Within r2SCAN, Na3GdO3 (P-31m) is found to have a total magnetic moment per formula unit of 0.00 μB.
Ti2K3ON3 (Pnma) was studied in r2SCAN, where its total magnetic moment per formula unit equals 0.00 μB.
Within r2SCAN+rVV10, LiHS (Ama2) is found to have a total magnetic moment per formula unit of 0.00 μB.
Within SCAN, TaAg2SbO6 (C2/c) is found to have a total magnetic moment per formula unit of 0.00 μB.
Within r2SCAN, Zr2Sc2C3 (C2/m) (remark: the magnetic order is undecided) is found to have a total magnetic moment per formula unit of 0.36 μB.
La3Pd4 (R-3) was studied in r2SCAN+rVV10, where its total magnetic moment per formula unit equals 0.00 μB.
Within r2SCAN+U, MnNaB2O5 (P-1) is found to have a total magnetic moment per formula unit of 4.00 μB.
Within PBEsol+SOC, Rh3Mn2P (P-3m1) (remark: another spin order may be lower) is found to have a total magnetic moment per formula unit of 9.29 μB.
Within r2SCAN, La9C48O8 (P-3m1) is found to have a total magnetic moment per formula unit of 0.00 μB.
Al4BaNaO6N (F-43m) was studied in r2SCAN, where its total magnetic moment per formula unit equals 0.00 μB.
Within r2SCAN, AlReSi (P4/nmm) is found to have a total magnetic moment per formula unit of 0.00 μB.
Within r2SCANh, BiAcO2Se (Cm) is found to have a total magnetic moment per formula unit of 0.00 μB.
Within PBEsol, YSbSe (I4/mmm) is found to have a total magnetic moment per formula unit of 0.00 μB.
Within PBEsol, Co3IrRu (Imm2) (remark: another spin order may be lower) is found to have a total magnetic moment per formula unit of 2.00 μB.
TaCuTe5 (I-4) was studied in r2SCAN+rVV10, where its total magnetic moment per formula unit equals 0.00 μB.
PaYRa2O6 (P4/mnc) was studied in r2SCAN, where its total magnetic moment per formula unit equals 0.00 μB.
Within r2SCAN+rVV10, CoGaTaS5 (R3m) (remark: the magnetic order is undecided) is found to have a total magnetic moment per formula unit of 0.67 μB.
Within r2SCAN, Al7Sc8CuF48 (P-1) (remark: the magnetic order is undecided) is found to have a total magnetic moment per formula unit of 2.00 μB.
FeMnKO4 (Pc) was studied in r2SCAN+U (remark: the magnetic order is undecided), where its total magnetic moment per formula unit equals 2.00 μB.
Within PBEsol, YFe2 (P63/mmc) (remark: doubtful) is found to have a total magnetic moment per formula unit of 2.80 μB.
RhZrSb (F-43m) was studied in r2SCAN, where its total magnetic moment per formula unit equals 0.00 μB.
SnSiMoO6 (R3) was studied in LDA (remark: another spin order may be lower), where its total magnetic moment per formula unit equals 2.00 μB.
Within LDA+U, CrLiBr4 (P2/m) (remark: other calculations of this phase find no net moment) is found to have a total magnetic moment per formula unit of 3.0 μB.
rock-salt MnO (Fm-3m) was studied in PBE (remark: in its own antiferromagnetic order), where its total magnetic moment per formula unit equals 0.00 μB.